DFT results

At the r2SCAN+rVV10 level, Sb2OSeS (space group C2/m) shows a unit cell volume of 457.0 Å³, a number of formula units Z of 4 and a volume per atom of 22.85 Å³.

According to EAM (force field), L12 Pd3Au has a unit cell volume of 61.09 Å³, a number of atoms in the cell of 4 and a volume per atom of 15.27 Å³.

At the DFT (PBEsol) level, Li3SbO3 (space group I-43m) shows a unit cell volume (56 atoms) of 627.7 Å³.

According to PET-OMAD-S+D3(BJ) (machine-learned potential), Sb2Se3 (space group Pnma) has a unit cell volume (20 atoms) of 491.5 Å³.

According to DFT (PBEsol), Ca4CuAg3Co2O4S4 (space group C222) has a unit cell volume of 531.3 Å³ and a number of atoms in the cell of 36.

According to r2SCAN meta-GGA, CuSi3 (space group Cmcm) has a unit cell volume of 2782 Å³, a number of formula units Z of 40 and a volume per atom of 17.39 Å³.

At the r2SCAN+rVV10 level, Hg5In2Se8 (space group I-4m2) shows a unit cell volume (30 atoms) of 856.8 Å³ and a volume per atom of 28.56 Å³.

At the r2SCAN meta-GGA level, MoGeSi (space group Fmm2) shows a unit cell volume of 510.8 Å³ and a number of formula units Z of 12.

At the r2SCAN+rVV10 level, C6H4KN3O3S (space group P2_12_12_1) shows a unit cell volume (Z = 4) of 804.2 Å³ and a volume per atom of 11.17 Å³.

According to MS1, Ga2Al4N5P (space group P3m1) has a unit cell volume (12 atoms) of 145.4 Å³.

According to r2SCAN meta-GGA, CoNi2InSb (space group P3m1) has a unit cell volume (5 atoms) of 76.37 Å³ and a volume per atom of 15.27 Å³.

At the DFT (PBEsol) level, MoV2C (space group Cmcm) shows a unit cell volume of 177.3 Å³ and a number of formula units Z of 4.

According to r2SCAN meta-GGA, Pd7Ge2Sb (space group I4/mmm) has a unit cell volume of 326.0 Å³ and a number of formula units Z of 2.

According to MS-PBEl, Rb2TiWN4 (space group I-4) has a unit cell volume (16 atoms) of 309.5 Å³.

At the DFT (PBEsol) level, CsK3Au2P2 (space group Pm) shows a unit cell volume of 232.4 Å³ and a number of formula units Z of 1.

At the SevenNet-0 (machine-learned potential) level, Ir7Cd (space group Fm-3m) shows a unit cell volume (32 atoms) of 481.6 Å³ and a volume per atom of 15.05 Å³.